Calculated properties

## MnGeBr4 in C2/m
r2SCAN+rVV10 results
remark: the magnetic order is undecided
net magnetic moment: 5.00 μB/formula unit

## Tl3TmU3O12 in R-3m
r2SCAN results
remark: 4f moments left out
total magnetic moment: 0.00 μB per formula unit

## GdAlO2 in P-3
r2SCAN results
remark: the magnetic order is undecided
net moment per formula unit: 0.79 μB

## CuHg2PCl2 in I41/amd
HSE06 results
magnetic moment per formula unit: 0.00 μB

## Ti3Nb5 in Im-3m
PBE results
total spin moment per formula unit: 0.00 μB

## Fe2Si in P63/mmc
LDA results
remark: another spin order may be lower
net magnetic moment: 2.19 μB per formula unit

## Cu2TaCo3 in Cm
WC results
remark: another spin order may be lower
net magnetic moment: 2.36 μB per formula unit

## MnInAs in P4/nmm
PBE results
total spin moment per formula unit: 0.00 μB

## Ca3CrNiO6 in C2/c
PBE+U results
remark: another spin order may be lower
net magnetisation: 4.00 μB per formula unit

## K3Cu3Bi2 in R-3m
r2SCAN+rVV10 results
magnetic moment per formula unit: 0.00 μB

## SrWO4 in P6222
r2SCAN results
net magnetisation per formula unit: 0.00 μ_B

## Mn4Os2Zn2C in P4/mmm
r2SCAN results
net magnetic moment: 13.01 μB/formula unit